First-principles data

Q: What does r2SCAN+rVV10 give for monoclinic CuMnSrTe$_3$ (space group P2$_1$/m)?
A: The electrons per atom (filled shells, Te 5p) is 4.9 and the band centre from the Fermi level (filled shells, Te 5p) is -2.64 eV.

Task: estimate the DFT (r2SCAN) result for cubic GaZr$_3$ (space group Pm$\bar{3}$m).
Answer: electrons per atom (filled shells, Zr 4d) 3.1, band centre from the Fermi level (filled shells, Zr 4d) -1.54 eV, electrons per atom (filled shells, Ga 4s) 1.1, band centre from the Fermi level (filled shells, Ga 4s) -6.80 eV, electrons per atom (filled shells, Ga 4p) 2.5 and band centre from the Fermi level (filled shells, Ga 4p) -2.36 eV